DFT results

tetragonal ordered InP0.5Sb0.5 (space group P-4m2) was studied in PET-MAD-S 1.6 (machine-learned potential), where its unit cell volume equals 240.4 Å³ and its number of atoms in the cell equals 8.
Within r2SCAN+rVV10, tetragonal Y5Sr2As5 (space group I4/mmm) is found to have a unit cell volume (24 atoms) of 705.4 Å³.
hexagonal titanium carbide (space group P63mc) was studied in DFT (r2SCAN), where its unit cell volume (Z = 6) equals 133.7 Å³ and its volume per atom equals 11.14 Å³.
Within PET-MAD-S 1.6 (machine-learned potential), tetragonal Li5NaTe2F2 (space group I4/mmm) is found to have a unit cell volume of 315.8 Å³, a number of formula units Z of 2 and a volume per atom of 15.79 Å³.
monoclinic TiMnRbO4 (space group C2/m) was studied in r2SCAN+U+rVV10, where its unit cell volume equals 362.9 Å³, its number of formula units Z equals 4 and its volume per atom equals 12.96 Å³.
rhombohedral Al5Sb4As (space group R-3m) was studied in TM, where its unit cell volume (hexagonal axes) equals 647.5 Å³ and its number of formula units Z equals 3.
rhombohedral VSrSb2 (space group R-3m) was studied in DFT (r2SCAN), where its unit cell volume (hexagonal axes) equals 335.8 Å³ and its number of atoms in the cell equals 12.
Within CHGNet 0.3.0 (machine-learned potential), Ge2Si3 (space group Cm) is found to have a unit cell volume of 434.3 Å³ and a number of formula units Z of 4.
Ti3Pt3Ge2Si (space group C2221) was studied in PET-MAD-S 1.6+D3(BJ) (machine-learned potential), where its unit cell volume (36 atoms) equals 613.2 Å³.
Within PET-MAD-S 1.6 (machine-learned potential), cubic K3TeF (space group Pm-3m) is found to have a unit cell volume of 143.1 Å³ and a number of atoms in the cell of 5.
Within hybrid DFT (HSE06), orthorhombic ScSI (space group Pmmn) is found to have a unit cell volume of 196.9 Å³ and a number of formula units Z of 2.
TiNb3Co7Cu (space group R3m) was studied in DFT (r2SCAN), where its unit cell volume (hexagonal axes, 36 atoms) equals 446.8 Å³ and its volume per atom equals 12.41 Å³.
trigonal ZnAgLaAs2 (space group P3m1) was studied in DFT (r2SCAN), where its unit cell volume equals 114.1 Å³ and its number of formula units Z equals 1.
Within PET-OMat-S (machine-learned potential), trigonal ordered Hg0.5Zn0.5Te (space group P3m1) is found to have a unit cell volume (8 atoms) of 265.4 Å³ and a volume per atom of 33.18 Å³.
Within DFT (PBE), trigonal NiCoAs2 (space group P-3m1) is found to have a unit cell volume of 56.54 Å³ and a number of atoms in the cell of 4.
orthorhombic Pt3Ca4Ge (space group Pmm2) was studied in DFT (r2SCAN), where its unit cell volume equals 190.7 Å³ and its number of atoms in the cell equals 8.
Within DFT (PBE), PtRu3Ge2Si2 (space group Amm2) is found to have a unit cell volume (16 atoms) of 229.6 Å³ and a volume per atom of 14.35 Å³.
monoclinic Cs3GeS3 (space group C2/m) was studied in r2SCAN+rVV10, where its unit cell volume equals 965.4 Å³ and its number of formula units Z equals 4.
Within DFT (r2SCAN), rhombohedral Al3Ga4SbAs6 (space group R3m) is found to have a unit cell volume (hexagonal axes) of 995.7 Å³ and a number of formula units Z of 3.
Within MACE-MPA-0 (machine-learned potential), orthorhombic ZnPt5Sc2 (space group Pbam) is found to have a unit cell volume of 256.7 Å³ and a number of atoms in the cell of 16.
Sc3Al2N5 (space group R-3m) was studied in PET-MAD-S 1.6 (machine-learned potential), where its unit cell volume (hexagonal axes) equals 301.6 Å³, its number of formula units Z equals 3 and its volume per atom equals 10.05 Å³.
rhombohedral In3GaAsBi3 (space group R3m) was studied in HISS, where its unit cell volume (hexagonal axes, 24 atoms) equals 801.8 Å³.
Within DFT (r2SCAN), YbPdPb (space group P-62m) is found to have a unit cell volume (Z = 3) of 204.4 Å³ and a volume per atom of 22.71 Å³.
cubic NbMnF6 (space group Fm-3m) was studied in r2SCAN+U, where its unit cell volume equals 548.8 Å³ and its number of atoms in the cell equals 32.